Calculated properties

According to r2SCAN with HSE06 band edges, Nb on the Te site in Ba4Nb2TeO12 [No. 160] has a (-1/+1) thermodynamic transition level below the conduction band edge of 3.72 eV.
According to r2SCAN with HSE06 band edges, C on the O site in β-lithium orthophosphate (at (0.21, 0.69, 0.4) on the 4b Wyckoff position) has a (+3/+4) thermodynamic transition level below the conduction band edge of 7.19 eV, a (0/+1) thermodynamic transition level above the valence band edge of 2.23 eV, a (0/+1) thermodynamic transition level below the conduction band edge of 5.78 eV, a (-1/0) thermodynamic transition level above the valence band edge of 4.91 eV and a (-1/0) thermodynamic transition level below the conduction band edge of 3.10 eV.
According to DD-RSH-CAM, vanadium on the Bi site in tetragonal zircon bismuth vanadium tetraoxide [No. 141] (remark: further charges may be stable) has a (+1/+2) thermodynamic transition level below the conduction band edge of 4.17 eV, a (0/+1) thermodynamic transition level above the valence band edge of 1.39 eV, a (0/+1) thermodynamic transition level below the conduction band edge of 3.28 eV, a (-2/0) thermodynamic transition level above the valence band edge of 3.48 eV and a (-2/0) thermodynamic transition level below the conduction band edge of 1.20 eV.
According to r2SCAN+rVV10 with HSE06 band edges, Bi vacancy in Bi4SiSe7 [P-3m1] (site 2d at 1/3 2/3 0.15) (remark: further charges may be stable; By its imaginary polar vibration the perfect crystal would distort at 0 K, and these numbers are for the undistorted form) has a (0/+1) thermodynamic transition level below the conduction band edge of 0.49 eV, a (-1/0) thermodynamic transition level above the valence band edge of 0.64 eV and a (-1/0) thermodynamic transition level below the conduction band edge of 0.17 eV.
At the r2SCAN with HSE06 band edges level, interstitial O in ilmenite-type zinc tin trioxide [No. 148] shows a (+1/+2) thermodynamic transition level below the conduction band edge of 2.77 eV, a (0/+1) thermodynamic transition level above the valence band edge of 1.23 eV, a (0/+1) thermodynamic transition level below the conduction band edge of 2.13 eV, a (-2/0) thermodynamic transition level above the valence band edge of 2.91 eV and a (-2/0) thermodynamic transition level below the conduction band edge of 0.45 eV.
At the DD-RSH-CAM level, vanadium on the Y site in Rb2TbYO4 [No. 164] (remark: 4f levels left out) shows a (+1/+2) thermodynamic transition level below the conduction band edge of 5.24 eV, a (0/+1) thermodynamic transition level above the valence band edge of 2.72 eV, a (0/+1) thermodynamic transition level below the conduction band edge of 4.20 eV and a (-1/0) thermodynamic transition level above the valence band edge of 5.14 eV.
At the r2SCAN with HSE06 band edges level, Ni on the Ta site in calcium pyrotantalate (Ca2Ta2O7) [No. 12] (remark: further charges may be stable) shows a (+1/+2) thermodynamic transition level below the conduction band edge of 5.21 eV, a (0/+1) thermodynamic transition level above the valence band edge of 1.34 eV, a (0/+1) thermodynamic transition level below the conduction band edge of 4.91 eV, a (-1/0) thermodynamic transition level above the valence band edge of 1.80 eV and a (-1/0) thermodynamic transition level below the conduction band edge of 4.45 eV.
At the DD-RSH-CAM level, Ge on the As site in As2TeSe2 [No. 12] (Wyckoff site 4i, x = 0.3, y = 0, z = 0.86) (remark: The perfect crystal gains by a distortion that a defect or a carrier set off in another calculation, so it is probably unstable at 0 K, and these numbers are for the undistorted form) shows a (0/+1) thermodynamic transition level below the conduction band edge of 0.52 eV and a (-1/0) thermodynamic transition level below the conduction band edge of 0.49 eV.
At the HSE06 level, Si on the In site in ZB indium monophosphide (remark: further charges may be stable) shows a (0/+1) thermodynamic transition level below the conduction band edge of 0.00 eV. As measured, InP (F-43m) has a defect level below the conduction band of 7 meV (for Si, donor, In site).